Simulation summary

Within r2SCAN, V3Fe4Ga (R-3m) is found to have a real part of the relative permittivity at 633 nm of 2.7 and an imaginary part of the relative permittivity at 633 nm of 19.